Simulation summary

With DFT (r2SCAN), we obtain for Co3FeMo2 (space group P63/mmc, #194) a real part of the dielectric constant at a wavelength of 633 nm of 1.3 and an ε_2 at 633 nm of 32.
Calculations on HfMg2O4 (space group C2/m, #12) (at a temperature of 300 K) with DFT (r2SCAN) yield a frequency at 50% cumulative lattice thermal conductivity for 100 nm grains of 97 cm⁻¹ and a frequency at 90% cumulative lattice thermal conductivity for 100 nm grains of 373 cm⁻¹.
With hybrid DFT (HSE06), we obtain for Ag2CdPbSSe3 (space group Amm2) a calculated bandgap of 0.00 eV.
With hybrid DFT (HSE06), we obtain for double perovskite TiMgNd2O6 (remark: 4f levels left out) a calculated minimum direct band gap of 5.12 eV.
With DFT (r2SCAN), we obtain for Mo2W2V (space group C2/m, #12) an unscreened free-electron (Drude) plasma energy of 6.92 eV, a minimum Drude plasma frequency over polarization directions of 6.53 eV, a lowest plasmon energy ħω_pl of 10.88 eV, a plasmonic FOM (−Re ε/Im ε) at 633 nm of 0.01, a solar-weighted absorptance of an optically thick sample of 36 % and a T_vis of a 10 nm film of 17 %.
Calculations on Tl2CuCo3F12 (space group P1) with r²SCAN+U yield an EFG V_zz (Cu) of -18.7 ×10²¹ V/m², an EFG asymmetry (Cu) of 0.18, a magnitude of C_Q(Cu) of 99.7 MHz and a position of the highest-frequency peak in the copper NQR spectrum of 50.1 MHz.
With r²SCAN+rVV10, we obtain for C5H2S4 (space group P212121) a hole effective mass along the a axis of 1.8 mₑ and a hole effective mass along b of 2.6 mₑ.
Experimentally, WN2 (phase not stated) has a density of 7.7 g/cm³ (298 K). With DFT (r2SCAN), we obtain for WN2 (space group P42nm) (no spin) a crystallographic density D_x of 9.99 g cm⁻³ and an E_coh of 6.19 eV per atom.
Calculations on Ni7V (space group Amm2, #38) with r²SCAN+rVV10 yield a calculated bandgap of 0.00 eV.
With r²SCAN+rVV10, we obtain for Cmcm NiB(111) on Pnma TiSi(001), coincidence cell 2 a separation work of 2.91 J m-2, a d_min (film–substrate) of 2.03 Å and a contact potential difference V_CPD of 1.41 eV.
In experiments on MnP4 (monoclinic 8-layer (8L), C2/c), the band gap is 0.28 eV (single crystal, thermal gap, twice the resistivity activation energy, resistivity vs temperature). Calculations on 2-MnP4 with hybrid DFT (HSE06) yield a calculated bandgap of 1.54 eV.
With HSE06 with spin–orbit coupling, we obtain for electrons in RbSc5Te8 (space group C2/m) a thermopower at 600 K for a doping level of 1e+18 cm⁻³ of -625 μV K⁻¹, a thermopower at 600 K for a doping level of 1e+19 cm⁻³ of -436 μV K⁻¹, a thermopower at 600 K for a doping level of 1e+20 cm⁻³ of -243 μV K⁻¹ and a thermopower at 600 K for a doping level of 1e+21 cm⁻³ of -78 μV K⁻¹.